Computed values

1. Dy3Ag4Sn4 (#71): r²SCAN calculated density 9.13 g/cm3
2. Hf2C (#164), same cell size and shape as Ta2C: LDA average DOS within approximately ±0.2 eV of the Fermi level 0.571 states/eV per atom, mean Fermi speed 3.499 10⁵ m/s
3. CaMg2Ag2Sn2 (R-3m), (10-11) surface, ending in half a plane of Sn over Ag: r²SCAN work function Φ 4.4 eV
4. EuUI6 (C2/c): r2SCAN+rVV10 magnetic moment per atom 1.1 μB per atom
5. Ba4SrMg5 (#123): r²SCAN shear modulus G 11.1 GPa, E 27.4 GPa, lateral contraction ratio ν 0.24, calculated density 3.07 g/cm3, incompressibility K 17.3 GPa, universal elastic anisotropy index 2.1
6. Mg4ZnO5 (#87): r2SCAN+rVV10 computed band-gap energy 4.1 eV
7. La2Mg4IrCu (#38): r²SCAN C44 21.0 GPa, C55 34.3 GPa, C66 51.4 GPa
8. K2Ge3As3 (#58): r2SCAN+rVV10 E_hull 0.0 meV per atom, cohesive energy 3.29 eV/atom, calculated density 4.00 g/cm3
9. BiAlSe2 (#166): r2SCAN+rVV10 electric field gradient asymmetry η at the selenium nucleus 0.00
10. MgNiIn (#70): r²SCAN bulk elastic modulus 87 GPa
11. YbRu2P2 (#139): r²SCAN (remark: without LO-TO splitting) highest-frequency Γ mode without LO–TO splitting 402 cm-1
12. Sr4Mg3Zn (#123): r²SCAN unscreened Drude plasma energy 4.22 eV, lowest bulk plasmon energy 8.86 eV, plasmonic figure of merit −ε′/ε″ at 633 nm 0.53, solar energy absorption of an opaque layer 34 %, fraction of daylight transmitted by a 10-nm-thick film 39 %, hyperbolic window width 0.00 eV
13. VIr3 (#221), neutral Ir vacancy (Vac_Ir), under iridium-rich conditions: r²SCAN defect formation energy without geometry optimisation 3.16 eV, change in total magnetization 0.0 μB
14. junction between Si0.84375Ge0.15625 and Si0.96875Sn0.03125, strained to Si0.75Ge0.25 (001): HSE06+SOC CBO (second layer relative to the first layer) -0.057 eV, VBO (first layer relative to the second layer) 0.030 eV, computed band gap E_g of the first layer 1.009 eV, computed band gap E_g of the second layer 0.982 eV
15. Y5AgGa4 (#123): r²SCAN intensity reflection coefficient at 450 nm 60 %, intensity reflection coefficient at 550 nm 60 %, intensity reflection coefficient at 633 nm 60 %, intensity reflection coefficient at 650 nm 60 %
16. cubic Ca(110)/monoclinic ScAl3N4(010) [wurtzite (11-20)]: r2SCAN+rVV10 (remark: this method failed a lab check: work of separation) work of separation per unit area 1.49 J/m²
17. NaTlSr2Br6 (#146): r2SCAN+SOC spin-splitting energy ΔE (VB) 25 meV, valence-band spin-splitting constant 0.11 eV Å, conduction-band spin splitting 20 meV, coefficient α of the linear-in-k spin splitting in the conduction band 0.26 eV Å
18. Cd3Hg2Te5 (#44), (100) slab, 4.6 Å slab: PET-OMat-S (machine-learned potential) specific surface energy 0.1 J/m²
19. La2MnGa6 (#225): r²SCAN interband contribution to ε_2 at 0.5 eV 41, interband contribution to ε_2 at 0.75 eV 30, interband contribution to ε_2 at 1 eV 31, interband contribution to ε_2 at 1.25 eV 32, interband contribution to ε_2 at 1.5 eV 29, interband contribution to ε_2 at 2 eV 21
20. rhombohedral lithium niobate (#161), Li-site Cr (Cr_Li): r2SCAN with HSE06 band edges (remark: further charges may be stable) unpaired-electron count n_unp at a net charge of +5 0.00, unpaired-electron count n_unp at a net charge of +4 1, unpaired-electron count n_unp at a net charge of +3 2, unpaired-electron count n_unp at a net charge of +2 3, unpaired-electron count n_unp at a net charge of +1 2
21. Ba3(BO3)As (P63/mmc), As on O's site, in the growth that favours it most: r2SCAN with HSE06 band edges E_f(q = 0, E_F = E_VBM) 2.32 eV, E_f(q = -1, E_F = E_VBM) 3.35 eV
22. Cs2MgCdP2 (#115): r2SCAN+rVV10 conduction-band density-of-states effective mass 0.42 m_e, effective density of states for electrons at T = 300 K 6.8e+18 per cm³, energy of the next conduction band above the lowest one 0.67 eV, effective hole mass 0.70 m_e, DOS effective mass m*_DOS (holes) 2.2 m_e, effective DOS N_v (T = 300 K) 8e+19 per cm³
23. CsAs2Se3 (#62), Se-site Br (Br_Se), 4c site (0.09, 0.25, 0.59), most favorable growth conditions for this defect: r2SCAN+rVV10 with HSE06 band edges E_f(q = +1, E_F = E_VBM) -0.06 eV, E_f(q = 0, E_F = E_VBM) 1.10 eV, E_f(q = -1, E_F = E_VBM) 2.40 eV
24. Ni2TiO4 (Fd-3m), (210) surface: r2SCAN+U specific surface energy 1.7 J/m²